Computed values

r2SCAN+U gives LiFeSnO4 in Pmc21 a magnetic moment of 0.00 μB/formula unit. r2SCAN predicts that LiNbN2 in P-3m1 has a net magnetic moment of 0.00 μB/formula unit.